Computed values

ScHfZrAl (Pmmm, No. 47) by DFT (r2SCAN) → net magnetic moment 0.00 μB per formula unit
In2MoO5 (P21/c, No. 14) by hybrid DFT (HSE06) → magnetic moment per formula unit 0.00 μB
Sb2O3 (Fd-3m) by HSE06+D3 → magnetic moment 0.00 μB per formula unit
Cs2SrHgBr6 (I4/m, No. 87) by r²SCAN+rVV10 → net moment 0.00 μB per formula unit
palmierite-type Sr3V2O8 by DFT (r2SCAN) → magnetic moment 0.00 μB/formula unit
rutile VO2 (P42/mnm) by vdW-DF → total magnetic moment per formula unit 1.00 μB
Ge2SiTe3 (P3m1) by DFT (r2SCAN) → magnetic moment 0.00 μB/formula unit
BiMgSeI3 (P3m1, No. 156) by r²SCAN+rVV10 → total magnetic moment per formula unit 0.00 μB
Bi2ZrO5 (P2, No. 3) by r²SCAN+rVV10 → total magnetic moment per formula unit 0.00 μB
Sc5Ni4Si6 (Immm, No. 71) by DFT (PBEsol) → net magnetic moment 0.00 μB per formula unit
BaFeNiAs2 (P4/nmm, No. 129) by DFT (PBE) → net moment 0.00 μB per formula unit
MnPtTe3 (P-3m1, No. 164) by r²SCAN+rVV10 → total spin moment 0.00 μB per formula unit